r²SCAN+rVV10 predicts that antimony-121 Mössbauer spectra of barium palladium antimonide BaPd<sub>2</sub>Sb<sub>2</sub> (P2<sub>1</sub>/m, monoclinic) has a mean IS (vs. InSb) of 0.17 mm/s.
r²SCAN gives antimony-121 Mössbauer spectra of vanadium copper antimonide V<sub>2</sub>CuSb<sub>3</sub> (P-4m2, tetragonal) a mean IS (vs. InSb) of 0.59 mm/s.
r²SCAN gives antimony-121 Mössbauer spectra of gold gallium antimonide Au<sub>4</sub>Ga<sub>3</sub>Sb<sub>3</sub> (P3m1, trigonal) a mean IS (vs. InSb) of -2.91 mm/s.
r²SCAN gives the 121Sb Mössbauer spectrum of Hf3Pd4Sb4 (Pm) a mean IS (vs. InSb) of 1.86 mm/s.
r²SCAN gives antimony-121 Mössbauer spectra of iron nickel antimonide Fe<sub>3</sub>NiSb<sub>12</sub> (R-3, rhombohedral) a mean IS (vs. InSb) of -0.77 mm/s.
r²SCAN+rVV10 predicts that antimony-121 Mössbauer spectra of barium gold antimonide BaAu<sub>2</sub>Sb<sub>2</sub> (P4/nmm, tetragonal) has a mean IS (vs. InSb) of -0.73 mm/s.
r²SCAN predicts that the 121Sb Mössbauer spectrum of MgTa2Rh3Sb3 (Cc) has a mean IS (vs. InSb) of 2.64 mm/s.